Computed values

YFeF₆, cobalt replacing iron (CoFe) in a sheet, 25% Co | HSE06 | CBM depth below vacuum 6.28 eV
P4/nmm HfSiS(001) on Pca21 ZrO2(100) | r2SCAN+rVV10 | shortest distance across the interface 2.17 Å | potential step due to the interface dipole 0.63 eV